First-principles data

1. orthorhombic TiCrMn (Amm2, no. 38): r2SCAN meta-GGA G-modulus 75 GPa, Young's modulus of elasticity 182 GPa
2. cubic Y4RuGa12 (Im-3m, no. 229): r2SCAN meta-GGA G-modulus 49.8 GPa, Young's modulus of elasticity 126 GPa, Poisson ratio 0.26, theoretical density 6.83 g cm⁻³, bulk modulus 89.0 GPa, universal anisotropy index A^U 0.01
3. triclinic EuSi2O2N2 (P1, no. 1): r2SCAN meta-GGA G-modulus 69.0 GPa, Young's modulus of elasticity 173 GPa, Poisson ratio 0.25, theoretical density 4.94 g cm⁻³, bulk modulus 115 GPa, universal anisotropy index A^U 0.75
4. Sr2ZnZrSe5 (Cmc21): r2SCAN+rVV10 G-modulus 27.5 GPa, Young's modulus of elasticity 69.4 GPa, Poisson ratio 0.26, theoretical density 5.26 g cm⁻³, bulk modulus 47.7 GPa, universal anisotropy index A^U 0.41
5. monoclinic Ca2La4CoGe5 (P2_1/m, no. 11): r2SCAN meta-GGA G-modulus 34 GPa, Young's modulus of elasticity 84 GPa
6. shandite-type Rh3Tl2S2: r2SCAN meta-GGA G-modulus 44.4 GPa, Young's modulus of elasticity 115 GPa, Poisson ratio 0.30, theoretical density 9.87 g cm⁻³, bulk modulus 92.6 GPa, universal anisotropy index A^U 0.26
7. triclinic PtC6N4H12Cl2 (P-1, no. 2): r2SCAN+rVV10 G-modulus 6.4 GPa, Young's modulus of elasticity 16.4 GPa, Poisson ratio 0.29, theoretical density 2.54 g cm⁻³, bulk modulus 11.4 GPa, universal anisotropy index A^U 5.5
8. rhombohedral Cr2S3 (chromium(III) sulfide) (R-3c, no. 167): r2SCAN meta-GGA G-modulus 63.5 GPa, Young's modulus of elasticity 159 GPa, Poisson ratio 0.25, theoretical density 3.89 g cm⁻³, bulk modulus 106 GPa, universal anisotropy index A^U 0.31 [expt.: Cr2S3 (phase not stated): density 3.77 g/cm³ (292 K)]
9. triclinic LiC5H3O4N2·H2O (P1, no. 1): r2SCAN+rVV10 G-modulus 12.6 GPa, Young's modulus of elasticity 32.9 GPa, Poisson ratio 0.31, theoretical density 1.82 g cm⁻³, bulk modulus 19.9 GPa, universal anisotropy index A^U 14
10. tetragonal Ca4P2Te (I-42d, no. 122): r2SCAN+rVV10 G-modulus 29.6 GPa, Young's modulus of elasticity 73.7 GPa, Poisson ratio 0.25, theoretical density 3.26 g cm⁻³, bulk modulus 48.3 GPa, universal anisotropy index A^U 0.32
11. monoclinic Pb2MoO5 (dilead molybdate) (C2/m, no. 12): r2SCAN meta-GGA G-modulus 16 GPa, Young's modulus of elasticity 42 GPa
12. B2 ZrRh: r2SCAN meta-GGA G-modulus 21.9 GPa, Young's modulus of elasticity 63.1 GPa, Poisson ratio 0.44, theoretical density 9.13 g cm⁻³, bulk modulus 175 GPa, universal anisotropy index A^U 3.9
13. ThMn12-type ZrFe12: r2SCAN meta-GGA G-modulus 75.5 GPa, Young's modulus of elasticity 196 GPa, Poisson ratio 0.29, theoretical density 7.61 g cm⁻³, bulk modulus 159 GPa, universal anisotropy index A^U 0.02
14. hexagonal ordered Zr0.5Ti0.5Sb0.5As0.5 (P-6m2, no. 187): r2SCAN meta-GGA G-modulus 65.2 GPa, Young's modulus of elasticity 164 GPa, Poisson ratio 0.26, theoretical density 6.72 g cm⁻³, bulk modulus 112 GPa, universal anisotropy index A^U 0.89
15. Ni2GaAl (P4/mmm): r2SCAN meta-GGA G-modulus 68.2 GPa, Young's modulus of elasticity 182 GPa, Poisson ratio 0.33, theoretical density 7.52 g cm⁻³, bulk modulus 178 GPa, universal anisotropy index A^U 2.7
16. tetragonal TaPdAl (I4mm, no. 107): r2SCAN meta-GGA G-modulus 88.0 GPa, Young's modulus of elasticity 229 GPa, Poisson ratio 0.30, theoretical density 11.3 g cm⁻³, bulk modulus 190 GPa, universal anisotropy index A^U 0.47